Calculated properties

| crystal | symmetry | method | remark | result |
|---|---|---|---|---|
| tetragonal Br2HTl | I4/mcm, no. 140 | DFT-r2SCAN | - | cell volume V (16 atoms) 449.6 Å³; volume per atom 28.10 Å³ |
| rhombohedral AlO6V3 | R3, no. 146 | DFT-HSE06 | not the ground state | cell volume V (hexagonal axes, Z = 3) 290.9 Å³ |